Computed values

Formula, Space group, Functional, Remark, Result
Hg2Cd2S3Se, P3m1, PBE, -, unit cell volume 439.5 Å³; number of atoms in the cell 16
LiZnI5, "Cm, monoclinic", r2SCAN, -, unit cell volume 612.2 Å³; number of atoms in the cell 14
Cs2ZnCl3F2, "Amm2, orthorhombic", PBEsol, -, unit cell volume (Z = 2) 417.6 Å³
GaAl4As3P2, "P21, monoclinic", HSE06, -, unit cell volume (20 atoms) 438.4 Å³
La3LuO6, "Cm, monoclinic", PBEsol, -, unit cell volume (Z = 2) 302.8 Å³
Lu2AuZn, "Pm, monoclinic", MACE-MPA-0 (machine-learned potential), -, unit cell volume (4 atoms) 89.50 Å³
VIrAl2, Fm-3m, LDA, -, unit cell volume (16 atoms) 215.7 Å³
Sc2AlSi, "Amm2, orthorhombic", r²SCAN+rVV10, -, unit cell volume 155.8 Å³; number of atoms in the cell 8
Ni2SnSb, Pmmn, PBEsol, -, unit cell volume (Z = 2) 133.9 Å³
wurtzite zinc selenide, -, LAK, -, unit cell volume 95.24 Å³; number of formula units Z 2
Pt2Al3, "P-3m1, trigonal", PET-MAD-S 1.6 (machine-learned potential), -, unit cell volume 80.05 Å³; number of formula units Z 1
ordered AlSb0.75P0.25, "P-43m, cubic", PET-OMAD-S (machine-learned potential), -, unit cell volume 213.5 Å³; number of atoms in the cell 8
K2NaGaAs2, "Ibam, orthorhombic", HSE06+D3, -, unit cell volume (24 atoms) 607.0 Å³
Sb2Se2Te, "R-3m, rhombohedral", PET-OMAD-S+D3(BJ) (machine-learned potential), -, unit cell volume (hexagonal axes) 394.5 Å³; number of atoms in the cell 15
Bi8Te9, "R-3m, rhombohedral", PBE+D3(BJ), -, "unit cell volume (hexagonal axes, 51 atoms) 1720 Å³"
Tl2HgSnS4, "I-42m, tetragonal", r2SCAN, -, unit cell volume 422.1 Å³; number of formula units Z 2
MnAl2Si, "P21/c, monoclinic", r2SCAN, -, unit cell volume 237.1 Å³; number of atoms in the cell 16; volume per atom 14.82 Å³
Mn3Al2Sn, "Cmmm, orthorhombic", r2SCAN, doubtful, unit cell volume (12 atoms) 182.9 Å³
ordered In0.5Ga0.5Te, "Cm, monoclinic", PBEsol, -, unit cell volume 470.1 Å³; number of atoms in the cell 16
Cu2ZnO4, "I41/amd, tetragonal", r2SCAN, -, unit cell volume (Z = 4) 305.8 Å³; volume per atom 10.92 Å³
Ba4Te3S, "Pm-3m, cubic", PBEsol, -, unit cell volume 316.8 Å³; number of formula units Z 1
Lu2S2Te, Immm, MACE-MPA-0 (machine-learned potential), -, unit cell volume (Z = 2) 279.9 Å³; volume per atom 27.99 Å³
SrFe2O4, "Pnma, orthorhombic", r²SCAN+U, -, unit cell volume (Z = 4) 318.6 Å³; volume per atom 11.38 Å³
DyCoSn, Pnma, PBEsol, -, unit cell volume 232.2 Å³; number of atoms in the cell 12
BaGdTh2As4, "Imma, orthorhombic", r²SCAN+rVV10, -, unit cell volume (Z = 4) 916.2 Å³
HfZrTa2Ge2, "I4mm, tetragonal", r²SCAN-L, -, unit cell volume 222.0 Å³; number of formula units Z 2
NaCa4B3N6, "Im-3m, cubic", r2SCAN, -, unit cell volume (28 atoms) 375.5 Å³; volume per atom 13.41 Å³
TaNbTe8, P422, PBEsol, -, unit cell volume 284.0 Å³; number of formula units Z 1
Sr5CaLi4, P4/mmm, PET-OMat-S (machine-learned potential), -, unit cell volume 401.4 Å³; number of atoms in the cell 10; volume per atom 40.14 Å³
lonsdaleite-type tin, -, rev-vdW-DF2, -, unit cell volume 144.0 Å³; number of atoms in the cell 4; volume per atom 36.00 Å³
Y2ZrAg, "P4/mmm, tetragonal", r2SCAN, -, unit cell volume (4 atoms) 102.6 Å³
YHg, Pm-3m, PET-OMAD-S (machine-learned potential), -, unit cell volume 49.18 Å³; number of atoms in the cell 2